DFT results

LaGa(PO4)2 [P-3, no. 147] by r2SCAN meta-GGA -> convex hull distance ΔE_hull 40 meV per atom, cohesive energy of the solid 5.79 eV atom⁻¹, ρ 4.67 g/cc
Al2SbAs [P-4m2] by r²SCAN+rVV10 -> convex hull distance ΔE_hull 37 meV per atom, cohesive energy of the solid 3.72 eV atom⁻¹, ρ 4.03 g/cc, spin-orbit-corrected formation energy per atom -0.384 eV atom⁻¹
Ta2VS6 [Cm] by r²SCAN+rVV10 -> convex hull distance ΔE_hull 17 meV per atom, cohesive energy of the solid 5.62 eV atom⁻¹, ρ 5.82 g/cc, spin-orbit-corrected formation energy per atom -1.169 eV atom⁻¹
Rb3Y3PtO8 [R-3m, no. 166] by r2SCAN meta-GGA -> convex hull distance ΔE_hull 44 meV per atom, cohesive energy of the solid 5.37 eV atom⁻¹, ρ 5.43 g/cc, spin-orbit-corrected formation energy per atom -2.513 eV atom⁻¹
ZrCrRuAl [F-43m, no. 216] by r2SCAN meta-GGA -> convex hull distance ΔE_hull 13 meV per atom, cohesive energy of the solid 5.31 eV atom⁻¹, ρ 7.16 g/cc
CuMn2Br5 [Cm, no. 8] by r²SCAN+U+rVV10 -> convex hull distance ΔE_hull 148 meV per atom, ρ 3.79 g/cc
InNbO3 [R-3, no. 148] by r2SCAN meta-GGA -> convex hull distance ΔE_hull 61 meV per atom, cohesive energy of the solid 5.76 eV atom⁻¹, ρ 4.80 g/cc
Al(SH)Se [Cm, no. 8] by r²SCAN+rVV10 -> convex hull distance ΔE_hull 31 meV per atom, cohesive energy of the solid 3.68 eV atom⁻¹, ρ 2.85 g/cc